crystal	symmetry	functional	result
La3Au4In4	Immm	r²SCAN	elastic constant C11 127 GPa; elastic constant C12 75.8 GPa; elastic constant C13 58.1 GPa; elastic constant C22 107 GPa; elastic constant C23 56.1 GPa; elastic constant C33 118 GPa
monoclinic RuY2Si2	C2/m	r²SCAN	elastic constant C46 -0.3 GPa
C16H12N4O4Zn	C2/c	r2SCAN+rVV10	elastic constant C46 1.8 GPa
rhombohedral Fe9Hf2Sc	R-3m	r²SCAN	elastic constant C11 266 GPa; elastic constant C12 81.3 GPa; elastic constant C13 95.3 GPa; elastic constant C33 284 GPa; elastic constant C44 74.3 GPa; elastic constant C14 8.8 GPa